Calculated properties

WMo3Se4S4 (No. 156); r2SCAN+rVV10; ab-plane effective electron mass 0.43 m_e
Al2CrF9 (P-3m1); r2SCAN+U; ab-plane effective electron mass 4.5 m_e; c-axis electron effective mass 13 m_e
Ba2Cd2As3 (No. 12); r2SCAN+rVV10; electron mass parallel to the b-axis 0.21 m_e; electron mass 12° off the ab-plane normal 0.22 m_e; electron effective mass along a direction 12° from [100] 2.0 m_e